With r²SCAN, we obtain for MgYLa2 (I4/mmm) an Y–Mg nearest-neighbor distance of 3.36 Å, a La–Mg nearest-neighbor distance of 3.39 Å and a closest La–La contact distance of 3.73 Å. With r²SCAN+U, we obtain for Cu(PF6)F (Imma) a P–F nearest-neighbor distance of 1.58 Å and a Cu–F nearest-neighbor distance of 1.84 Å. Calculations on Rh3U3Sb4 (I-43d) with r²SCAN yield a Rh–Sb nearest-neighbor distance of 2.70 Å and a U–Rh nearest-neighbor distance of 2.96 Å. With r²SCAN, we obtain for AuPtZr4 (P4/mcc) a closest Au–Au contact distance of 2.75 Å, a closest Pt–Pt contact distance of 2.75 Å and a Zr–Pt nearest-neighbor distance of 2.85 Å.